We ran r2SCAN meta-GGA on NaEuCr$_{2}$O$_{8}$ (I-4m2, tetragonal) and found that its G-modulus is 28.7 GPa, its Young's modulus of elasticity is 75.9 GPa, its Poisson's ratio σ is 0.32, its crystal density is 4.13 g/cc, its bulk modulus B is 69.9 GPa and its universal anisotropy factor A$_{U}$ is 4.5.
We ran r2SCAN meta-GGA on a Nb$_{6}$IrAl(110) slab (Pm-3, cubic) and found that its surface energy is 2.73 J m-2.
When YIr$_{2}$Si$_{2}$ (P4/nmm, tetragonal) is calculated with r2SCAN meta-GGA, the CIE 1976 lightness is 76, the CIELAB a* is 0.00, the yellowness (b*) is 5 and the C* is 6.
When PdSnTe$_{4}$ (P2/m, monoclinic) is calculated with r²SCAN+rVV10, the G-modulus is 21.5 GPa, the Young's modulus of elasticity is 57.1 GPa, the Poisson's ratio σ is 0.33, the crystal density is 7.44 g/cc, the bulk modulus B is 52.7 GPa and the universal anisotropy factor A$_{U}$ is 2.0.
We ran r2SCAN meta-GGA on interstitial He in HfTi$_{2}$AlN (Cmcm, orthorhombic) (remark: in a cell of 20 atoms) and found that its binding energy of an extra helium atom to the host lattice is -2.95 eV and its effective volume of one added helium atom is 5.7 Å^3.
We ran r2SCAN meta-GGA on LaYNiPt (Amm2, orthorhombic) and found that its reflectivity at 450 nm is 50 %, its reflectivity at 550 nm is 52 %, its reflectivity at 633 nm is 53 % and its reflectivity at 650 nm is 53 %.
When MnFeF$_{4}$ (P2$_{1}$/c, monoclinic) is calculated with HSE06 hybrid DFT, the magnitude of the largest Mn magnetic moment within atomic spheres is 4.25 Bohr magnetons and the magnitude of the largest Fe magnetic moment within atomic spheres is 3.47 Bohr magnetons.
When C14 Laves phase Na$_{2}$Ba is calculated with r2SCAN meta-GGA, the DOS near E$_{F}$ (about ±0.4 eV) is 0.797 states/eV per atom.
When La$_{3}$Zn$_{2}$Ge (Cmmm, orthorhombic) is calculated with HSE06 hybrid DFT, the DOS near E$_{F}$ (about ±0.2 eV) is 0.689 states/eV per atom.
We ran r2SCAN meta-GGA on SrCo$_{2}$Ga (R-3m, rhombohedral) and found that its volume-normalized absorption cross section of a small nanosphere in water (400–700 nm) is 22 μm²/μm³ and its volume-normalized absorption cross section of a small nanosphere in water (700–1350 nm) is 6.7 μm²/μm³.
When the Se self-interstitial in LaCuSe$_{2}$ (P2$_{1}$/c, monoclinic) (in the growth regime where the defect forms most readily) is calculated with r²SCAN with HSE06 band edges (remark: further charges may be stable), the defect formation energy of the +2 charge state for E$_{F}$ at the valence band edge is 2.46 eV, the defect formation energy of the +1 charge state for E$_{F}$ at the valence band edge is 1.82 eV, the defect formation energy of the 0 charge state for E$_{F}$ at the valence band edge is 1.53 eV and the defect formation energy of the -2 charge state for E$_{F}$ at the valence band edge is 4.42 eV.
We ran r2SCAN meta-GGA on CaTcF6 (P312) and found that its formation energy per atom is -3.15 eV atom⁻¹.
We ran r2SCAN meta-GGA on Ta$_{2}$ZnAl (Amm2, orthorhombic) and found that its volume per atom is 16.2 A^3/atom.
We ran r²SCAN+rVV10 on C$_{12}$H$_{18}$BBrN$_{3}$P (P-1, triclinic) and found that its electric field gradient (EFG) V$_{zz}$ at boron nuclei is 0.95 ×10²¹ V/m², its asymmetry parameter of the electric field gradient at B is 0.15, its absolute value of the nuclear quadrupole coupling constant of boron is 0.929 MHz, its highest NQR transition frequency for B is 0.466 MHz, its electric field gradient (EFG) V$_{zz}$ at phosphorus nuclei is -8.25 ×10²¹ V/m² and its asymmetry parameter of the electric field gradient at P is 0.46.
When Ba$_{6}$Pd$_{2}$AgAu (R3, rhombohedral) is calculated with r2SCAN meta-GGA (remark: metallic, and in good metals electrons carry most of the heat), the Pugh's ductility index (B/G) is 2.41, the P-wave velocity V$_{P}$ is 2.48 km/s, the transverse elastic wave velocity v$_{t}$ is 1.28 km/s, the mean sound speed is 1.43 km/s, the Debye characteristic temperature is 122 K and the amorphous limit of the lattice thermal conductivity is 0.23 W/m·K.
We ran r²SCAN+U on the (11-20) surface of La2FeAlO6 (R-3) (ending in O over O and O) and found that its Δz of surface O (positive away from the slab center) is -0.25 Å.
We ran r2SCAN meta-GGA on CdPdRh2O6 (Cmmm) and found that its CIE 1976 lightness is 63, its CIELAB a* is -6, its yellowness (b*) is -2 and its C* is 6.
We ran r2SCAN meta-GGA on Sr$_{3}$RhO$_{5}$ (P4/mbm, tetragonal) (remark: the magnetic order is undecided) and found that its largest site-resolved magnetic moment is 0.51 Bohr magnetons, its magnetization is 0.09 T, its absolute value of the spin polarization at E$_{F}$ is 100 % and its energy gain of the FM state over the most stable alternative spin configuration is 0.0 meV per magnetic atom.
When RbAu(110) [Pm-3m] covered by TlSe(211) [I4/mcm] is calculated with r²SCAN+rVV10, the interface separation energy is 0.760 J m-2, the shortest distance across the interface is 2.44 Å and the dipole-induced potential shift at the interface is 2.01 eV.
We ran DD-RSH-CAM on interstitial H in BaLa2O4 (Fd-3m) and found that its trap level E$_{t}$ − E$_{v}$ (-/+) is 4.62 eV and its trap depth E$_{c}$ − E$_{t}$ (-/+) is 1.59 eV.
We ran HSE06 + SOC on conduction electrons in Ba$_{2}$SrTe$_{3}$ (P-3m1, trigonal) and found that its Seebeck coefficient at 600 K and a carrier concentration of 1e+18 cm⁻³ is -573 μV K⁻¹, its Seebeck coefficient at 600 K and a carrier concentration of 1e+19 cm⁻³ is -376 μV K⁻¹, its Seebeck coefficient at 600 K and a carrier concentration of 1e+20 cm⁻³ is -188 μV K⁻¹ and its Seebeck coefficient at 600 K and a carrier concentration of 1e+21 cm⁻³ is -53 μV K⁻¹.
When LiCO$_{2}$Br (Pmmn, orthorhombic) is calculated with r²SCAN+rVV10, the calculated band gap is 4.86 eV.
When Zr$_{12}$V$_{11}$BiC$_{4}$ (R3m, rhombohedral) is calculated with DFT (PBEsol), the DOS near E$_{F}$ (about ±0.4 eV) is 1.169 states/eV per atom.
We ran HSE06 hybrid DFT on Na$_{2}$UZr$_{2}$S$_{6}$ (C2/m, monoclinic) and found that its calculated band gap is 0.00 eV.
When Mg$_{5}$ZnO$_{6}$ (C2/m, monoclinic) is calculated with r2SCAN meta-GGA, the Pugh's ductility index (B/G) is 1.40, the P-wave velocity V$_{P}$ is 8.93 km/s, the transverse elastic wave velocity v$_{t}$ is 5.40 km/s, the mean sound speed is 5.97 km/s, the Debye characteristic temperature is 843 K and the amorphous limit of the lattice thermal conductivity is 2.5 W/m·K.
When SmPdIn (P-62m, hexagonal) is calculated with r2SCAN meta-GGA, the energy of the highest-frequency phonon mode is 22 meV.
When C$_{12}$H$_{5}$Cl$_{2}$N$_{5}$O$_{7}$ (P-1, triclinic) is calculated with r²SCAN+rVV10, the number of electrons in occupied 2p states per C atom is 2.6, the centre of gravity of the occupied C 2p states with respect to the top of the valence band is -5.00 eV, the number of electrons in occupied 1s states per H atom is 0.6, the centre of gravity of the occupied H 1s states with respect to the top of the valence band is -5.73 eV, the number of electrons in occupied 2p states per O atom is 4.3 and the centre of gravity of the occupied O 2p states with respect to the top of the valence band is -3.39 eV.
We ran r2SCAN meta-GGA on zircon-type lutetium orthovanadate (I4$_{1}$/amd, tetragonal) and found that its E$_{hull}$ is 0.0 meV atom⁻¹, its energy of cohesion is 6.64 eV atom⁻¹ and its crystal density is 6.30 g/cc. Experiment gives LuVO4 (I41/amd) a density of 6.266 g/cm³ (zircon-type, single crystal, 296 K, X-ray density, single-crystal X-ray diffraction).
When ordered SrSe$_{1.5}$S$_{1.5}$ (P1, triclinic) is calculated with DFT-LDA (remark: doubtful: it includes the strain energy of another functional's geometry), the formation energy per atom is -1.07 eV atom⁻¹.
When vlasovite (Na$_{2}$ZrSi$_{4}$O$_{11}$) (C2/c, monoclinic) is calculated with r2SCAN meta-GGA, the E$_{hull}$ is 0.0 meV atom⁻¹, the energy of cohesion is 6.22 eV atom⁻¹ and the crystal density is 2.99 g/cc. As measured, Na2ZrSi4O11 (C2/c) has a density of 2.97 g/cm³ (vlasovite, natural mineral, specific gravity).
We ran r2SCAN meta-GGA on Y$_{4}$ZnN$_{2}$S (P-6m2, hexagonal) and found that its ρ × λ (worst axis) is 330 ×10⁻¹⁶ Ω m².
We ran r2SCAN meta-GGA on BaRuSn4 (I4/mcm) and found that its spectral position of the reflectivity minimum is 620 nm and its reflectance at the local minimum of the reflection spectrum is 35 %.